Computed values

## antifluorite K2Te
WC results
cell volume: 531.3 Å³
number of atoms in the cell: 12

## MnPtZn2 (No. 225)
r²SCAN results
cell volume: 225.1 Å³
number of atoms in the cell: 16

## ThCuPSe (P3m1)
r²SCAN results
cell volume (4 atoms): 93.24 Å³

## ZnHfO3 (R3c)
PBE results
cell volume (hexagonal axes): 355.7 Å³
number of atoms in the cell: 30

## Cu3Au-type NbIr3
PBE results
cell volume: 60.09 Å³
number of atoms in the cell: 4

## Mn2SbBi (No. 187)
SevenNet-l3i5 (machine-learned potential) results
cell volume: 86.88 Å³
number of atoms in the cell: 4

## TlGaSe2 (No. 140)
r²SCAN results
cell volume: 427.0 Å³
number of atoms in the cell: 16

## Zr5C4N (No. 166)
r²SCAN results
cell volume (hexagonal axes): 387.0 Å³
number of formula units Z: 3

## Pb2W2N5 (No. 12)
PBEsol results
cell volume (Z = 2): 294.3 Å³
volume per atom: 16.35 Å³

## Pt4FeAl3 (No. 156)
MACE-MPA-0 (machine-learned potential) results
cell volume: 118.0 Å³
number of atoms in the cell: 8

## Ti5TaSn2 (No. 115)
r²SCAN results
cell volume (8 atoms): 145.7 Å³
volume per atom: 18.21 Å³

## Mg2ZnAs2 (No. 156)
PBEsol results
cell volume: 98.92 Å³
number of formula units Z: 1